Simulation summary

[HSE] Ga2Si2O7 (#12): calculated band gap = 5.7 eV